Computed values

Sc2GaAlN4 (P4/mmm) by BEEF-vdW => elastic constant C$_{33}$ 326.5 GPa, elastic constant C$_{44}$ 169.7 GPa, Poisson's ratio ν$_H$ in the Hill approximation 0.200, speed of sound (longitudinal, polycrystalline) 9.043 km/s, shear sound speed (polycrystalline) 5.535 km/s, Θ$_D$ (elastic) 829.9 K
PdCrO$_2$ delafossite by DFT-PBEsol => elastic constant C$_{33}$ 552 GPa, elastic constant C$_{44}$ 52.6 GPa, elastic constant C$_{66}$ 56.4 GPa
holmium phosphate (I4$_1$/amd) by optB86b-vdW => elastic constant C$_{33}$ 372 GPa, elastic constant C$_{44}$ 77.2 GPa, elastic constant C$_{66}$ 17.8 GPa
pyrite-type manganese disulfide by DFT-r2SCAN => elastic constant C$_{33}$ 122 GPa, elastic constant C$_{44}$ 37.6 GPa, elastic constant C$_{66}$ 37.6 GPa
half-Heusler LaPdBi by BEEF-vdW => elastic constant C$_{33}$ 110 GPa, elastic constant C$_{44}$ 26.1 GPa, elastic constant C$_{66}$ 26.1 GPa
half-Heusler ZrCoSb by optB88-vdW => elastic constant C$_{33}$ 266 GPa, elastic constant C$_{44}$ 65.3 GPa, elastic constant C$_{66}$ 65.3 GPa
PrFe4P12 (Im-3) by revTPSS => elastic constant C$_{33}$ 350 GPa, elastic constant C$_{44}$ 117 GPa, elastic constant C$_{66}$ 117 GPa
C15 HfV2 (Fd-3m) by PBE+D3 => elastic constant C$_{33}$ 163 GPa, elastic constant C$_{44}$ 3.6 GPa, elastic constant C$_{66}$ 3.6 GPa; vs expt.: C44 17 GPa (Laves C15, 200 K)
MnP-type nickel monosilicide (Pnma) by DFT-PBEsol => elastic constant C$_{33}$ 248 GPa, elastic constant C$_{44}$ 117 GPa, elastic constant C$_{66}$ 141 GPa
Zr$_5$Ni$_3$ (P4/mmm) by DFT-r2SCAN => elastic constant C$_{33}$ 163.5 GPa, elastic constant C$_{44}$ 42.53 GPa, Poisson's ratio ν$_H$ in the Hill approximation 0.356, speed of sound (longitudinal, polycrystalline) 4.970 km/s, shear sound speed (polycrystalline) 2.349 km/s, Θ$_D$ (elastic) 300.0 K
NaVCl6 (R-3) by DFT-PBEsol => elastic constant C$_{33}$ 31.08 GPa, elastic constant C$_{44}$ 4.53 GPa, Poisson's ratio ν$_H$ in the Hill approximation 0.288, speed of sound (longitudinal, polycrystalline) 2.133 km/s, shear sound speed (polycrystalline) 1.164 km/s, Θ$_D$ (elastic) 130.7 K
Y2ScGa6 (P6/mmm) by DFT-PBEsol => elastic constant C$_{33}$ 61.77 GPa, elastic constant C$_{44}$ 60.56 GPa, Poisson's ratio ν$_H$ in the Hill approximation 0.242, speed of sound (longitudinal, polycrystalline) 4.735 km/s, shear sound speed (polycrystalline) 2.762 km/s, Θ$_D$ (elastic) 339.4 K